| Crystal | Functional | Remark | Result |
|---|---|---|---|
| Fm-3m SnTe(100) on Imma SiB3(100) | r²SCAN+rVV10 | - | work of separation 2.45 J/m²; shortest distance across 2.25 Å; interface dipole -0.96 eV |
| Ti3AlN(100) (Pm-3m) deposited on BaPd(010) (Cmcm) | r²SCAN+rVV10 | - | work of separation 1.50 J/m²; shortest distance across 2.53 Å; contact potential 2.10 eV |
| I4/mmm Ba2ZrS4(110) on R-3m RbHoS2(0001) | r²SCAN+rVV10 | - | work of separation 0.24 J/m²; shortest distance across 3.51 Å |
| LaPd3(110) (Pm-3m) deposited on Na(110) (Im-3m), lattice match 4 | r²SCAN+rVV10 | - | work of separation 1.65 J/m²; shortest distance across 2.85 Å; contact potential 1.29 eV |
| ZrTe5(010) (Cmcm) deposited on GaAs(111)B (F-43m) | r²SCAN+rVV10 | this method failed a lab check: work of separation | work of separation 0.317 J/m² |
| CdSiAs2(101) (I-42d) deposited on AgGaSe2(101) (I-42d), lattice match 2 | r²SCAN+rVV10 | - | work of separation 0.70 J/m²; shortest distance across 2.40 Å; interface dipole -0.05 eV |
| Al(001)/LiCl(001) (rock salt structure) | r²SCAN+rVV10 | this method failed a lab check: a work of adhesion's change between two substrates | work of separation 0.23 J/m²; work of adhesion (at most twice the metal's surface energy) 0.23 J/m²; contact angle 144 degrees |
| In(101) (I4/mmm) deposited on Co(111) (Fm-3m) | r²SCAN+rVV10 | - | work of separation 2.50 J/m²; shortest distance across 2.56 Å; contact potential -1.17 eV |
| GeF2(011) (P2_12_12_1) deposited on Xe(110) (Fm-3m) | r²SCAN+rVV10 | - | work of separation 0.11 J/m²; shortest distance across 3.42 Å; interface dipole 0.16 eV |
| I4/mmm Gd2BiO2(001) on P63/mmc Hf(0001) | r²SCAN+rVV10 | - | work of separation 3.00 J/m²; shortest distance across 2.87 Å; contact potential 0.772 eV |
| VB2(10-11) (P6/mmm) deposited on ZrB2(0001) (P6/mmm) | r²SCAN+rVV10 | - | work of separation 4.90 J/m²; shortest distance across 2.37 Å; contact potential 0.0745 eV |
| NaF(100) (Fm-3m) deposited on NaI(100) (Fm-3m) | r²SCAN+rVV10 | - | work of separation 0.275 J/m²; shortest distance across 2.44 Å; interface dipole -1.12 eV |
| BeO(10-10) (P6_3mc) deposited on LaCuO2(01-12) (R-3m) | r²SCAN+rVV10 | - | work of separation 0.99 J/m²; shortest distance across 1.61 Å; interface dipole 0.65 eV |
| LiPd(10-11) (P-6m2) deposited on Zr3GeO8(103) (I-42m) | r²SCAN+rVV10 | this method failed a lab check: work of separation | work of separation 2.53 J/m² |
| Fm-3m Na2O(111) on P63/mmc Al5C3N(0001) | r²SCAN+rVV10 | - | work of separation 0.54 J/m²; shortest distance across 1.89 Å; interface dipole -2.51 eV |
| V3Sb(110) (Pm-3n) deposited on PdTe(10-10) (P6_3/mmc) | r²SCAN+rVV10 | - | work of separation 4.01 J/m²; shortest distance across 2.53 Å; contact potential -1.11 eV |
| La2O2S(01-11) (P-3m1) deposited on AlInN2(100) (Pmc2_1) [wurtzite (11-20)] | r²SCAN+rVV10 | - | work of separation 1.59 J/m²; shortest distance across 1.81 Å; interface dipole -1.52 eV |
| K2SiF6(110) (Fm-3m) deposited on Co3O4(110) (Fd-3m) | r²SCAN+rVV10 | - | work of separation 0.65 J/m²; shortest distance across 2.07 Å; interface dipole -1.00 eV |
| In(001) (I4/mmm) deposited on NbGa3(112) (I4/mmm) | r²SCAN+rVV10 | - | work of separation 1.56 J/m²; shortest distance across 2.93 Å; contact potential -0.306 eV |
| KZnF3(100) (Pm-3m) deposited on LaAsTe(001) (Pnma) | r²SCAN+rVV10 | - | work of separation 1.27 J/m²; shortest distance across 2.50 Å; interface dipole -0.940 eV |
| Fm-3m Al(110) on P6322 Ni3N(0001) | r²SCAN+rVV10 | - | work of separation 3.96 J/m²; shortest distance across 1.83 Å; contact potential -1.37 eV |
| Co(0001)/Si3N4(0001) (β-silicon nitride structure) | r²SCAN+rVV10 | this method failed its lab check | work of separation 2.44 J/m²; work of adhesion (at most twice the metal's surface energy) 2.44 J/m²; contact angle 92 degrees |
| I-42d ZnGeAs2(110) on Pnma NdRhO3(100) | r²SCAN+rVV10 | - | work of separation 1.77 J/m²; shortest distance across 1.83 Å; interface dipole 0.298 eV |
| Pmmn TaNi3(001) on Pm-3m ThRh3(100), fit 4 | r²SCAN+rVV10 | - | work of separation 4.53 J/m²; shortest distance across 2.32 Å; contact potential 0.155 eV |